According to r²SCAN with HSE06 band edges, interstitial H in CsOH (space group Pnma) has a (1+/1−) level relative to the valence band maximum of 3.87 eV and a (1+/1−) level's depth below the conduction band minimum of 1.56 eV. At the r²SCAN level, C1 Ge1 Si6 Sn4 (space group #5) (+2.4% biaxial strain parallel to (001), zero out-of-plane strain) shows a DOS within ~0.4 eV of E_F of 0.111 states/eV per atom, an energy difference ΔE with respect to the unstrained lattice of 13.72 meV per atom and an average in-plane stress (tensile positive) of 3.832 GPa. At the HSE06 + spin-orbit coupling level, Al3 In1 Sb4 (space group #215) shows a thermopower S (undoped, T = 600 K) of -79 uV/K and a thermopower S (undoped, T = 900 K) of -61 uV/K. At the HSE06 + spin-orbit coupling level, negative charge carriers (e⁻) in rubidium tetrafluoroberyllate (Rb2BeF4) (space group #62) shows a thermoelectric power at 900 K and a carrier density of 1e+18 cm⁻³ of -548 uV/K, a thermoelectric power at 900 K and a carrier density of 1e+19 cm⁻³ of -352 uV/K and a thermoelectric power at 900 K and a carrier density of 1e+20 cm⁻³ of -168 uV/K. According to HSE06 + spin-orbit coupling, Ag1 Bi1 O4 Zn1 (space group #74) has a Seebeck coefficient S (undoped, DOS scattering, 300 K) of -547 uV/K, a Seebeck coefficient S (undoped, DOS scattering, 600 K) of -246 uV/K and a Seebeck coefficient S (undoped, DOS scattering, 900 K) of -161 uV/K. According to r²SCAN+U+rVV10, Cl5 Cr1 K1 Mn1 (space group #15) has a K 3p electron count per atom (filled states) of 6.0, a mean energy of the filled potassium 3p states measured from the valence band edge of -13.10 eV, a Mn 3d electron count per atom (filled states) of 5.2, a mean energy of the filled manganese 3d states measured from the valence band edge of -3.73 eV, a Cr 3d electron count per atom (filled states) of 4.6 and a mean energy of the filled chromium 3d states measured from the valence band edge of -1.77 eV. At the r²SCAN level, B on Ge's site next to a vacancy of Ge in zinc-blende SiGe (space group F-43m) (an ordered alloy) (remark: B_Ge–v_Ge(-1) can rearrange into a lower defect; B_Ge–v_Ge(-2) can rearrange into a lower defect) shows a (1−/2−) level relative to the valence band maximum of 0.47 eV. According to HSE06+D3, In2GaAsS3 (space group P3m1) has a mean atomic volume of 23 Å^3/atom. According to HSE, C20H5F5 (space group #2) has a computed smallest direct band-gap energy E_g,dir of 2.54 eV and a computed E_gap with SO coupling of 2.54 eV. According to HSE, a neutral Y vacancy (site 4 of 4) in Y8CoIn3 (space group P63mc) (24-atom cell) has a computed HOMO-LUMO energy gap ΔE_HL of 0.000 eV. At the r²SCAN level, Au1 Cu2 Y5 (space group #140) shows a distance between nearest copper atoms of 2.44 Å, a nearest-neighbour bond length d(Y–Cu) of 2.85 Å and a nearest-neighbour bond length d(Y–Au) of 3.08 Å. At the GGA-PBEsol level, Cs1 K1 Nb2 O6 (space group #160) shows a ΔE_f of -2.5 eV atom⁻¹.